DFT results

1. LaZn3Ge (Fmm2): r²SCAN+SOC unit cell volume (Z = 4) 385.3 Å³
2. Sb2Se3 (Pnma): PBE+D3 unit cell volume (20 atoms) 554.7 Å³